Calculated properties

Calculations on the sodium gallium arsenide NaGaAs (C2/m) (shear strain of +2.25% between the [001] and [010] directions) with r²SCAN yield a calculated direct band gap of 0.753 eV.